Computed values

fcc copper
functional: DFT (PBE)
unit cell volume: 47.98 Å³
number of atoms in the cell: 4

AgCuPd6Fe2 [Cm]
functional: DFT (PBEsol)
unit cell volume: 278.9 Å³
number of atoms in the cell: 20

HgAlIO6 [P-31c]
functional: r2SCAN meta-GGA
unit cell volume (Z = 2): 218.7 Å³

InZn2PN4 [I-4]
functional: DFT (PBEsol)
unit cell volume (Z = 2): 183.8 Å³

Co2Cs3H9 [R3m]
functional: r2SCAN meta-GGA
unit cell volume (hexagonal axes): 694.3 Å³
number of formula units Z: 3

AuZr [P4/mmm]
functional: r2SCAN meta-GGA
unit cell volume (Z = 1): 39.32 Å³

B19 WIr [Pmma]
functional: PET-OMat-S (machine-learned potential)
unit cell volume: 60.76 Å³
number of formula units Z: 2

T′-neodymium cuprate [I4/mmm]
functional: revPBE+D3
unit cell volume: 191.5 Å³
number of atoms in the cell: 14

C12H8Ag2FeN8 [C2/c]
functional: r2SCAN+rVV10
unit cell volume: 1391 Å³
number of atoms in the cell: 124

tetragonal cesium superoxide
functional: RPBE
unit cell volume: 165.7 Å³
number of atoms in the cell: 6

rhombohedral germanium monotelluride
functional: r2SCAN meta-GGA
unit cell volume (hexagonal axes, Z = 3): 168.1 Å³
volume per atom: 28.01 Å³

Fe4Ga4C [I4/mmm]
functional: DFT (PBEsol)
unit cell volume: 212.2 Å³
number of formula units Z: 2

PuBaKO4 [I4mm]
functional: r2SCAN+U
unit cell volume (14 atoms): 251.6 Å³

BiAlRbH [R3m]
functional: DFT (PBEsol)
unit cell volume (hexagonal axes): 340.2 Å³
number of atoms in the cell: 12

BiZn4CsAs2 [P4/mmm]
functional: r2SCAN meta-GGA
unit cell volume (8 atoms): 203.1 Å³

NaTlReF6 [P-31c]
functional: r2SCAN meta-GGA
unit cell volume (Z = 2): 331.7 Å³
volume per atom: 18.43 Å³